{"formula": "tetragonal zirconium(IV) oxide", "case": "O vacancy, at the allowed chemical potentials that minimize its formation energy", "xc": "r²SCAN with HSE06 band edges", "remark": "further charges may be stable", "formation energy with Fermi level in mid gap [eV]": -2.44}
{"formula": "Ca2Mg(PO4)2·2H2O", "sg": "P-1", "case": "Li on Ca's site, in the growth that favours it most", "xc": "r²SCAN with HSE06 band edges", "remark": "further charges may be stable", "formation energy with Fermi level in mid gap [eV]": -0.50}
{"formula": "hexagonal Na6MgS4", "sg": "P63mc", "case": "Na-on-Mg antisite, at the allowed chemical potentials that minimize its formation energy", "xc": "r²SCAN with HSE06 band edges", "formation energy with Fermi level in mid gap [eV]": 0.58}
{"formula": "Sr2ScSbO6", "sg": "P21/c", "case": "La on Sr's site, in the growth that favours it most", "xc": "r²SCAN with HSE06 band edges", "formation energy with Fermi level in mid gap [eV]": -0.27}
{"formula": "monoclinic K4Na2Si6O15", "sg": "C2/c", "case": "Tb on the Na site, at the allowed chemical potentials that minimize its formation energy", "xc": "r²SCAN with HSE06 band edges", "remark": "further charges may be stable", "formation energy with Fermi level in mid gap [eV]": -0.57}
{"formula": "cubic TaRuAs", "sg": "F-43m", "case": "H interstitial, at the allowed chemical potentials that minimize its formation energy", "xc": "r²SCAN with HSE06 band edges", "formation energy with Fermi level in mid gap [eV]": 1.61}
{"formula": "orthorhombic In2GeS4", "sg": "Pnma", "case": "S-on-Ge antisite, at the allowed chemical potentials that minimize its formation energy", "xc": "r²SCAN with HSE06 band edges", "remark": "further charges may be stable", "formation energy with Fermi level in mid gap [eV]": 1.98}
{"formula": "Al2O3", "sg": "Pbcn", "case": "Be on Al's site, in the growth that favours it most", "xc": "r²SCAN with HSE06 band edges", "remark": "further charges may be stable", "formation energy with Fermi level in mid gap [eV]": 2.23}